Calculated properties

According to PBEsol+DMFT, Cu3Ni3Li2 (R-3m) (1 + 1 superlattice) has a theoretical energy band gap of 0.0 eV.
At the PBEsol level, BaFeZnF6 (P312) (remark: doubtful: the result may have an error that comes from the set-up or the analysis) shows a min. optical phonon freq. at Γ (imag. as negative) of -594.0 1/cm.
According to r2SCAN+rVV10, an amorphous solid of 35.0% As, 65.0% Se by atoms (remark: a learned potential made the glass; its conductivities tend to be high) has a Cahill-Pohl lower limit to the thermal conductivity at 300 K of 0.26 W m⁻¹ K⁻¹, a Cahill-Pohl minimum thermal conductivity at high temperature of 0.26 W m⁻¹ K⁻¹, a compressional wave velocity of 2.17 km s⁻¹ and a transverse sound velocity of 1.14 km s⁻¹.
According to r2SCAN + SOC, LaZrNi10 (Pmmm) has a spin magnetisation of 0.24 T.
According to PBEsol, KMgCuSe$_{2}$ (P2/c, No. 13) has an E$_{f}$ of -0.9 eV per atom.
At the r2SCAN+rVV10 level, C2/c Cu6Sn5(001) on F-43m LuNiSb(110) (remark: this method failed a lab check: work of separation) shows a work of separation W$_{sep}$ of 1.83 J/m^2.
At the r2SCAN+rVV10 level, the 121Sb Mössbauer effect in ZnSb$_{2}$ (P2$_{1}$/c, No. 14) shows a mean IS (vs. InSb) of -0.23 mm/s.
At the r2SCAN level, MnRh$_{4}$ZnGa$_{2}$ (P4/mmm, No. 123) shows a d(log moment)/d(log volume) of 0.44 and a bulk modulus B of 203 GPa.
According to r2SCAN with HSE06 band edges, the Ti$_{Ta}$ defect in Ca$_{4}$Ta$_{2}$O$_{9}$ (P2$_{1}$/c, No. 14) (4e Wyckoff site, (x, y, z) = (0.33, 0.51, 0.16)) has an unpaired electron count at charge +2 of 1, an unpaired electron count at charge +1 of 0.00, an unpaired electron count at charge -1 of 0.00 and an unpaired electron count at charge -2 of 1.
According to r2SCAN, the (10-1) surface of Pb2O3 (P21/c) (ending in O over O and O) has a half the trace of the surface stress tensor (tensile positive) of -0.3 N/m.
At the r2SCAN+rVV10 level, amorphous indium-gallium-germanium-tellurium (6 at.% In, 5 at.% Ga, 17 at.% Ge and 72 at.% Te) (remark: a learned potential made the glass) shows a mass density of 5.488 g/cm3, an elastic modulus of 22.604 GPa, a mean coordination of 2.780, a mean bond length of 2.731 Å and an energy of formation from the elements of -0.036 eV per atom.
At the HSE06 level, Ti$_{7}$C$_{3}$N$_{4}$ (R$\bar{3}$m, No. 166) shows a density of states within about 0.4 eV of the Fermi energy of 0.249 states/eV per atom.
At the r2SCAN level, NdAu2In (Fm-3m) shows a Δ$_{SC}$ (no 4f moments) of 0.40 meV, a superconducting gap spread without 4f moments of 42 %, a superconducting penetration depth λ$_{L}$ (4f moments omitted) of 49 nm, a ξ (no 4f moments) of 220 nm, a phonon-enhanced Sommerfeld coefficient of 7.3 mJ/(K² mol of formula units) and a spin-summed Fermi-level DOS of 0.38 per eV per atom.
According to optB86b-vdW, CaLaGaSi (Amm2, No. 38) has a density of states within about 0.2 eV of the Fermi energy of 0.482 states/eV per atom and a mean Fermi speed of 3.043 10⁵ m/s.
At the HSE06+BSE level, NaInHfF$_{6}$ (P312, No. 149) (under biaxial strain of +3% in the (10$\bar{1}$0) plane, other dimensions fixed) shows a ground-state direct-exciton binding energy of 1.344 eV, an energy of the lowest optically active exciton of 4.406 eV and a real part of the complex refractive index at 589 nm with excitonic effects of 1.722.
At the r2SCAN level, Nd$_{5}$Ge$_{3}$C (P6$_{3}$/mcm, No. 193) shows an electric field gradient V$_{zz}$ at Ge of 10.1 ×10²¹ V/m², an EFG asymmetry (Ge) of 0.14, a modulus of the germanium nuclear quadrupole coupling e²Qq/h of 47.8 MHz, a highest pure quadrupole resonance frequency of germanium of 7.95 MHz, an electric field gradient V$_{zz}$ at C of -1.25 ×10²¹ V/m² and an EFG asymmetry (C) of 0.00.